First-principles data

With HSE06+D3, we obtain for Sn3GaI5Cl4 (P-3, No. 147) a magnetic moment of 0.00 μB per formula unit.
With DFT (r2SCAN), we obtain for Si2BAs (P-42c, No. 112) a total spin moment of 0.00 μB per formula unit.
Calculations on ZnRhBa2 (P63/mmc, No. 194) with r2SCAN+rVV10 (remark: the magnetic order is undecided) yield a total magnetization per formula unit of 0.6 μB.
With r2SCAN+rVV10, we obtain for In8As6Te3 (Cm) a total magnetic moment per formula unit of 0.00 μB.